{"formula": "cubic MnNiBeAl", "sg": "F-43m, cubic", "xc": "r²SCAN", "unit cell volume [Å³]": 184.2, "number of atoms in the cell": 16}
{"formula": "rhombohedral Ta4Re", "sg": "R-3m, rhombohedral", "xc": "r²SCAN", "unit cell volume (hexagonal axes, Z = 3) [Å³]": 257.6}
{"formula": "tetragonal KAgC2", "sg": "P42/mmc, tetragonal", "xc": "HSE06", "unit cell volume (Z = 2) [Å³]": 210.2, "volume per atom [Å³]": 26.27}
{"formula": "rhombohedral NaClF2", "sg": "R-3m, rhombohedral", "xc": "PBE+SOC", "unit cell volume (hexagonal axes) [Å³]": 200.8, "number of formula units Z": 3}
{"formula": "tetragonal BaMnCm2S5", "sg": "I4/mcm, tetragonal", "xc": "r²SCAN", "unit cell volume (36 atoms) [Å³]": 836.6}
{"formula": "YAl2N3", "sg": "Immm", "xc": "LDA", "unit cell volume (12 atoms) [Å³]": 124.3, "volume per atom [Å³]": 10.36}
{"formula": "orthorhombic FeO", "sg": "Immm, orthorhombic", "xc": "r2SCAN+U", "unit cell volume [Å³]": 40.84, "number of atoms in the cell": 4, "volume per atom [Å³]": 10.21}
{"formula": "tetragonal HfNi2Si2", "sg": "I4/mmm, tetragonal", "xc": "PET-MAD-S 1.6 (machine-learned potential)", "unit cell volume (Z = 2) [Å³]": 132.8}